[r2SCAN+rVV10] ZnIn2ZrS5 [P3m1, no. 156]: magnetic moment = 0.00 μB/atom
[r2SCAN meta-GGA] KGaI2 [P4/mmm, no. 123]: density = 3.74 g/cm³, energy above competing phases = 110 meV/atom, cohesive energy = 2.53 eV/atom
[r2SCAN meta-GGA] LaCeIr4 [F-43m, no. 216]: bulk modulus = 187 GPa
[r2SCAN meta-GGA] Zr2Ni12P7 [P-6, no. 174]: mean ε2 of the transitions between bands from 800 to 2500 nm = 43.4, mean absorption of a small sphere in water from 700 to 1350 nm = 5.8 μm² per μm³, mean absorption of a small sphere in water from 400 to 700 nm = 15.4 μm² per μm³
[r2SCAN meta-GGA] MnCoBe4 [F-43m, no. 216]: density = 4.72 g/cm³, cohesive energy = 4.15 eV/atom, states at Fermi level = 0.31 per eV per atom
[Tersoff (force field)] GeSi3 [Fmm2, no. 42], uniaxial [100] strain of +2%: volume = 22.2 Å³/atom
[MACE-MPA-0 (machine-learned potential)] AlBPSb [P3m1, no. 156]: lowest optical phonon at the zone centre (negative if imaginary) = 100.9 cm⁻¹
[r2SCAN+rVV10] ZnSnCl6 [P312, no. 149]: formation energy = -1.21 eV/atom
[MACE-MPA-0+D3(BJ) (machine-learned potential)] InS, 2D sheet, bilayer, 0° twist, S atop In: binding energy of the two layers = 0.312 J/m²
[DFT (PBE)] MgRu2P2 [I4/mmm]: magnetic moment = 0.00 μB/atom
[DFT (PBE)] Ti3N [P6322, no. 182]: density = 4.71 g/cm³, energy above competing phases = 17 meV/atom, cohesive energy = 6.25 eV/atom, states at Fermi level = 0.41 per eV per atom
[r2SCAN meta-GGA] NbWCo6 [P-6m2, no. 187]: elastic constant C33 = 539.6 GPa, elastic constant C44 = 128.1 GPa, Poisson's ratio (Hill average) = 0.283, longitudinal speed of sound in a polycrystal = 6.472 km/s, transverse speed of sound in a polycrystal = 3.563 km/s, elastic Debye temperature = 524.9 K